DFT results

We ran r2SCAN meta-GGA on O on N's site next to a vacancy of N in beta-Si3N4 [P63/m] (remark: O_N–v_N(-2) has rearranged away from the named sites; the host may rearrange around O_N–v_N(-3)) and found that its transition level above valence band (-2/-3) is 4.43 eV. We ran MACE-MPA-0 (machine-learned potential) on BaZrSi2O7 [C2] and found that its energy of formation is -3.2 eV/atom. We ran r2SCAN meta-GGA on Ca2Ru2Ga2C [C2/m] and found that its elastic constant (C46) is 4.4 GPa. We ran r2SCAN meta-GGA on Mn4Ni15Sb [P4/mmm] and found that its states at the Fermi level per eV per atom of its element (Mn 3d) is 0.18, its states at the Fermi level per eV per atom of its element (Ni 3d) is 0.47, its states at the Fermi level per eV per atom of its element (Sb 5s) is 0.041 and its states at the Fermi level per eV per atom of its element (Sb 5p) is 0.25. We ran vdW-DF3-opt2 on rocksalt YSb [Fm-3m] and found that its elastic constant C11 is 167 GPa. We ran r2SCAN meta-GGA on Hf3Rh2In3 [P-62m] and found that its states at Fermi level with spin-orbit coupling is 0.38 per eV per atom. When LuCuS2 [P3m1] is calculated with r2SCAN meta-GGA, the bulk modulus is 84 GPa. We ran r2SCAN+rVV10 on Pm-3m YZn(100) on Pnma BaCO3(101) and found that its shortest distance across is 2.37 Å and its interface dipole is 2.38 eV.